compound	space group	system	method	result
SnGeTe2	R3m	-	AMSET without the carriers' screening of phonons (r2SCAN's bands fitted to HSE06's, with spin-orbit coupling)	S (AMSET, n$_e$ = 10¹⁹ cm⁻³, T = 900 K) -123 μV/K; intrinsic electron–polar-phonon scattering rate at 900 K 60.7 per ps; fraction of electron scattering due to polar phonons in the pure crystal at 900 K 63 %; σ (AMSET, n$_e$ = 10¹⁹ cm⁻³, T = 900 K) 194 S/cm
trigonal Gd$_2$Pd$_3$PtSn$_2$	P3m1	-	r2SCAN	DOS at the Fermi level 0.47 per eV per atom
HgGa4As4Se	R3m	-	HSE06+SOC	thermopower of the undoped material at 600 K assuming DOS-proportional scattering -756 μV/K; thermopower of the undoped material at 900 K assuming DOS-proportional scattering -497 μV/K
WNi2Ru	P4/mmm	-	r2SCAN	first-neighbor distance r(Ni–Ni) 2.57 Å; shortest W–Ru bond length 2.57 Å
Ba3Ru2O6(O2)3	C2/m	-	r2SCAN	volumetric mass density 4.49 g/cm3; E$_{coh}$ 4.63 eV/atom
orthorhombic CaMg$_5$In$_2$	Immm	-	r2SCAN	Ca 3d projected DOS at the Fermi level (states/eV per Ca atom) 0.43; In 5s projected DOS at the Fermi level (states/eV per In atom) 0.057; In 5p projected DOS at the Fermi level (states/eV per In atom) 0.43
monoclinic Be$_2$Si$_2$AsP$_3$	C2	-	r2SCAN	shear modulus G 73 GPa; Young's modulus 175 GPa
tetragonal PbTeO$_3$	-	-	r2SCANh	computed band gap 3.87 eV
A15 Ta$_3$Sn	-	Cu on the Ta site (CuTa), 1 of 24 replaced	PBEsol	density of electronic states g(E) within roughly 0.4 eV on either side of the Fermi level 0.826 states/eV per atom
trigonal Cr$_3$SeI$_6$Br	P3m1	-	HSE06	computed band gap 1.41 eV
Nb3Mn2Fe	P4/mmm	-	r2SCAN+SOC	iron orbital moment m$_{orb}$ for S ∥ c 0.033 μ_B
Ba2SrAlO	P4/mmm	-	r2SCAN	density of electronic states g(E) within roughly 0.4 eV on either side of the Fermi level 0.642 states/eV per atom
trigonal Cr$_2$ZrO$_8$	P$\bar{3}$m1	-	r2SCAN+rVV10	shortest Cr–O bond length 1.57 Å; shortest Zr–O bond length 2.08 Å
orthorhombic Ra$_2$ThO$_4$	Pbam	-	r2SCAN	computed band gap 3.27 eV
monoclinic C$_5$H$_7$Cl$_3$O	P2$_1$/c	-	r2SCAN+rVV10	carbon 2p occupation number per atom 2.8; occupied C 2p band centre relative to the VBM -4.70 eV; hydrogen 1s occupation number per atom 0.7; occupied H 1s band centre relative to the VBM -5.68 eV; oxygen 2p occupation number per atom 4.6; occupied O 2p band centre relative to the VBM -3.57 eV
cubic ScSeCl	F$\bar{4}$3m	-	PBEsol	harmonic mean of the directional hole effective masses 0.535 m_0; elastic stiffness constant C$_{11}$ 168.2 GPa; elastic stiffness constant C$_{12}$ 24.04 GPa; elastic stiffness constant C$_{44}$ -0.24 GPa; median of the optical transition energies 3.742 eV